DFT results

crystal; symmetry; method; result
Sc2Hf5ZrN2; Amm2; PBEsol; "unit cell volume 360.4 Å³; number of atoms in the cell 20"
rock salt CTa; -; PBE; "unit cell volume (Z = 4) 88.70 Å³; volume per atom 11.09 Å³"